Calculations on Sr2SO5 in C2, monoclinic with MS1 yield a conventional cell volume (Z = 2) of 254.9 Å³.
Calculations on LaRuBi2O6 in R3, rhombohedral with GGA-PBEsol yield a conventional cell volume (hexagonal axes) of 444.1 Å³, a number of formula units Z of 3 and a volume per atom of 14.80 Å³.
Calculations on PtNiO4 in P2/c, monoclinic with r²SCAN+rVV10 yield a conventional cell volume (Z = 2) of 127.3 Å³ and a volume per atom of 10.61 Å³.
With r2SCAN meta-GGA, we obtain for V5Se4 in C2/m, monoclinic a conventional cell volume of 330.8 Å³, a number of atoms in the cell of 18 and a volume per atom of 18.38 Å³.
Calculations on EuMoO4 in I41/a with r²SCANh yield a conventional cell volume (Z = 4) of 339.4 Å³ and a volume per atom of 14.14 Å³.
Calculations on Pt4CoRuCu8 in P2/m with GGA-PBEsol yield a conventional cell volume (Z = 1) of 178.3 Å³ and a volume per atom of 12.74 Å³.
Calculations on In3PAsSb in C2221, orthorhombic with optB88-vdW yield a conventional cell volume of 744.0 Å³ and a number of atoms in the cell of 24.
With r2SCAN meta-GGA, we obtain for Sc4GeC2S in P-6m2, hexagonal a conventional cell volume of 128.6 Å³ and a number of formula units Z of 1.